Simulation summary

1. Ba₂GaTaO₆ [No. 225]: PBE unit-cell volume (Z = 4) 538.0 Å³
2. NbPdS₃ [No. 148]: r²SCAN+rVV10 unit cell volume (hexagonal axes) 1857 Å³, number of formula units Z 18, volume per atom 20.63 Å³